crystal  space group  method  result
Ag3Ge5P6  I-43m  hybrid DFT (HSE06)  unit cell volume (Z = 4) 1112 Å³
LiCrF<sub>4</sub>  C2  r²SCAN+U  unit cell volume 252.2 Å³; number of atoms in the cell 24